Computed values

According to PBEsol, HfPtZn (Cmcm) has a longitudinal acoustic velocity (polycrystalline average) of 4.168 km s⁻¹, a transverse sound velocity vt of the polycrystalline aggregate of 2.002 km s⁻¹ and a Debye temperature from elastic constants of 261.9 K.